First-principles data

When C24H20BNa in I-42m is calculated with r2SCAN+rVV10, the distance to the next valence band is 0.00 eV.
We ran r2SCAN on Rb$_{2}$Mg(H$_{2}$P$_{2}$O$_{7}$)$_{2}$·2H$_{2}$O in P$\bar{1}$ and found that its distance to the next valence band is 0.00 eV.
When C$_{10}$H$_{11}$Cl$_{4}$GaN$_{2}$ in Cmc2$_{1}$ is calculated with r2SCAN+rVV10, the distance to the next valence band is 0.00 eV.
We ran r2SCAN+rVV10 on Ba3(SH)4S in P-3m1 and found that its distance to the next valence band is 0.00 eV.
When BaP$_{2}$TeO$_{8}$ in R32 is calculated with r2SCAN, the distance to the next valence band is 0.50 eV.
We ran r2SCAN on the calcium beryllium fluoride CaBeF$_{4}$ in I4$_{1}$/a and found that its distance to the next valence band is 0.00 eV.
When Sr$_{3}$Sn$_{2}$ intermetallic in P4$_{3}$2$_{1}$2 is calculated with r2SCAN, the distance to the next valence band is 0.00 eV.
We ran r2SCAN on the barium indium oxide Ba$_{8}$In$_{6}$O$_{17}$ in C2/m and found that its distance to the next valence band is 0.09 eV.
We ran r2SCAN on LiRhP$_{2}$O$_{7}$ in P2$_{1}$ and found that its distance to the next valence band is 0.00 eV.
We ran r2SCAN on RbScF4 in Cmcm and found that its distance to the next valence band is 0.00 eV.
We ran r2SCAN on the barium calcium tantalum nitride BaCaTaN$_{3}$ in Cmcm and found that its distance to the next valence band is 0.00 eV.
We ran r2SCAN on tetragonal SrSnO$_{3}$ and found that its distance to the next valence band is 0.00 eV.